Task: estimate the PET-OMat, harmonic, at constant volume, on a structure that the potential relaxed and DFT didn't result for Hf2NbFe (P-3m1, #164).
Answer: harmonic heat capacity at 298 K by a learned potential 95.6 J/(mol K)

Q: What does PET-MAD, harmonic, at constant volume, on a structure that the potential relaxed and DFT didn't give for NbCuAu3As3 (Cm, #8)?
A: The harmonic heat capacity at 298 K by a learned potential is 192.0 J/(mol K).

Task: estimate the PET-MAD, harmonic, at constant volume, on a structure that the potential relaxed and DFT didn't result for Ba2MoN2 (Pnma, #62).
Answer: harmonic heat capacity at 298 K by a learned potential 109.5 J/(mol K)

Q: What does PET-MAD, harmonic, at constant volume, on a structure that the potential relaxed and DFT didn't give for IrSiO4 (P21, #4)?
A: The harmonic heat capacity at 298 K by a learned potential is 97.8 J/(mol K).

Task: estimate the PET-OMat, harmonic, at constant volume, on a structure that the potential relaxed and DFT didn't result for Ru2WO7 (P21, #4).
Answer: harmonic heat capacity at 298 K by a learned potential 184 J/(mol K)

Task: estimate the PET-MAD, harmonic, at constant volume, on a structure that the potential relaxed and DFT didn't result for RhGa3P2 (Cm).
Answer: harmonic heat capacity at 298 K by a learned potential 135.0 J/(mol K)

Task: estimate the a learned potential, harmonic, at constant volume, without any electrons' part, on a structure that the potential relaxed and DFT didn't result for Sc5Se2 (C2/c, #15).
Answer: harmonic heat capacity at 298 K by a learned potential 163.8 J/(mol K)

Q: What does PET-MAD, harmonic, at constant volume, on a structure that the potential relaxed and DFT didn't give for lanthanum monoxide (LaO) (Fm-3m, #225)?
A: The harmonic heat capacity at 298 K by a learned potential is 45.4 J/(mol K).